Simulation summary

LDA gives cubic Li-Cd-Pt-Sn compound LiCdPtSn (F-43m, No. 216) a unit cell volume of 265.6 Å³ and a number of atoms in the cell of 16. PBE+D3(BJ) predicts that rhombohedral TlGaSeTe (R3m, No. 160) has a unit cell volume (hexagonal axes) of 359.0 Å³ and a number of atoms in the cell of 12. WC predicts that cubic TiO2 (Fm-3m, No. 225) has a unit cell volume (Z = 4) of 110.0 Å³. r2SCAN+U predicts that Tl2V3O8 (P4bm) has a unit cell volume of 433.2 Å³, a number of atoms in the cell of 26 and a volume per atom of 16.66 Å³. r2SCAN predicts that rhombohedral Pb4SnSe3Te2 (R3m, No. 160) has a unit cell volume (hexagonal axes, 30 atoms) of 933.1 Å³ and a volume per atom of 31.10 Å³. PBEsol predicts that rhombohedral B5P3Sb2 (R3m, No. 160) has a unit cell volume (hexagonal axes, Z = 3) of 420.8 Å³ and a volume per atom of 14.03 Å³. LDA gives tetragonal barium strontium zirconium oxide BaSrZr2O6 (P4/mmm, No. 123) a unit cell volume of 139.0 Å³ and a number of formula units Z of 1. r2SCAN+D3(BJ) predicts that BaSr2BPO3 (P63mc) has a unit cell volume of 315.9 Å³ and a number of atoms in the cell of 16.